Cs5BaI8 [I-4] by r²SCAN+rVV10 => total magnetic moment per formula unit 1.00 μB
Sr5Si2N6 [#15] by r²SCAN => total magnetic moment per formula unit 0.00 μB
Sc31TiAg32 [Im-3m] by r²SCAN (remark: the magnetic order is undecided) => total magnetic moment per formula unit 2.45 μB
Ni3Pt4Ga [#139] by LDA (remark: the magnetic order is undecided) => total magnetic moment per formula unit 1.87 μB